First-principles data

PBE0@PBE run on calcium carbodiimide (CaCN₂) (#166), +1.5% isotropic strain within the (0001) plane finished: calculated E_g^dir = 6.294 eV
PBEsol0 run on β-YPS, +2.25% [010]/[100] shear strain finished: calculated E_g^dir = 7.140 eV